Simulation summary

BaCaBi2O4I2 (space group Amm2); DFT (PBEsol); conventional cell volume: 455.0 Å³; number of formula units Z: 2
MnNiS4 (space group C2/m); DFT-LDA; cell volume (12 atoms): 179.4 Å³
HfPt2Se4Te2 (space group P-3m1); r2SCAN+rVV10; cell volume (9 atoms): 218.0 Å³; volume per atom: 24.22 Å³
GeSi3 (space group Cm); GFN1-xTB (tight binding); conventional cell volume: 375.1 Å³; number of formula units Z: 4
Na2PbO2 (space group C2/c); DFT (PBE); volume of the unit cell (20 atoms): 407.6 Å³; volume per atom: 20.38 Å³
CoO(OH) (space group R3m); r2SCAN+U+rVV10; unit-cell volume (hexagonal axes): 91.32 Å³; number of atoms in the cell: 12; volume per atom: 7.610 Å³
Li2MnF6 (space group P42/mnm); DFT (PBE); unit cell volume (18 atoms): 193.7 Å³; volume per atom: 10.76 Å³
La3ThAs4 (space group Pm-3m); DFT (r2SCAN); unit cell volume: 231.2 Å³; number of atoms in the cell: 8; volume per atom: 28.90 Å³
Ti3ZnB4 (space group P-6m2); DFT (r2SCAN); unit-cell volume (Z = 1): 85.20 Å³
Fe2MoO6 (space group I41md); r2SCAN+U; cell volume V (Z = 8): 774.7 Å³
Sr2Sn (space group P42/mnm); DFT (r2SCAN); volume of the unit cell: 299.0 Å³; number of atoms in the cell: 6
ZnGe2O5 (space group P-1); MACE-MPA-0+D3(BJ) (machine-learned potential); unit cell volume: 171.6 Å³; number of atoms in the cell: 16
Bi2OSe2 (space group P4/nmm); vdW-DF-cx; cell volume V: 238.0 Å³; number of atoms in the cell: 10
MnNb6O4 (space group P4/mmm); DFT (PBEsol); cell volume: 142.9 Å³; number of formula units Z: 1
CdSc2PbO6 (space group P-6m2); DFT (PBE); unit cell volume (10 atoms): 140.8 Å³
TlCuZn2Br6 (space group C2/c); r2SCAN+rVV10; cell volume: 1233 Å³; number of atoms in the cell: 40; volume per atom: 30.83 Å³
LuYO3 (space group P21/m); DFT-LDA; unit cell volume (Z = 2): 153.5 Å³; volume per atom: 15.35 Å³
imiterite (Ag2HgS2) (space group P21/c); PET-MAD-S 1.6 (machine-learned potential); conventional cell volume: 207.9 Å³; number of atoms in the cell: 10
orthorhombic NiGe; DFT (PBEsol); cell volume: 104.9 Å³; number of atoms in the cell: 8
ScCrOTe2 (space group P-1); DFT (r2SCAN); conventional cell volume: 436.6 Å³; number of formula units Z: 4
ReTe2 (space group Pa-3); PET-OMat-S (machine-learned potential); volume of the unit cell: 282.2 Å³; number of formula units Z: 4; volume per atom: 23.52 Å³
SnO2 (space group P6222); DFT (PBEsol); unit cell volume: 204.3 Å³; number of atoms in the cell: 9
Mg2CdZn2O5 (space group Imm2); DFT (PBEsol); unit cell volume (20 atoms): 251.7 Å³
Ti4Mn3Fe (space group P4/mmm); DFT (r2SCAN); cell volume (8 atoms): 103.5 Å³
V3(BO3)2 (space group Pnnm); r2SCAN+U; volume of the unit cell (Z = 2): 218.9 Å³; volume per atom: 9.950 Å³
orthorhombic ZnSiN2; DFT (PBE); conventional cell volume (Z = 4): 168.8 Å³; volume per atom: 10.55 Å³
Ga4Al4NAs7 (space group R3m); DFT (r2SCAN); unit-cell volume (hexagonal axes, 48 atoms): 1024 Å³
La8Pd2Se2S3O (space group C2/m); MACE-MPA-0 (machine-learned potential); cell volume (Z = 2): 825.6 Å³
Nb2Sn3S3Se7 (space group P3m1); r2SCAN+rVV10; cell volume: 356.0 Å³; number of atoms in the cell: 15; volume per atom: 23.73 Å³
delafossite-type CuTaN2; r2SCAN+rVV10; unit cell volume (hexagonal axes): 147.4 Å³; number of formula units Z: 3
Chevrel-phase CuMo3S4 (space group P-1); r2SCAN+rVV10; unit cell volume (Z = 2): 269.4 Å³
V2Ru5Ir (space group Amm2); HSEsol; unit cell volume (16 atoms): 207.9 Å³; volume per atom: 13.00 Å³